Simulation summary

r2SCAN+rVV10 predicts that cadmium(II) telluride has a lattice thermal conductivity along the most conductive direction at 300 K (BTE, r2SCAN) of 5.52 W m-1 K-1.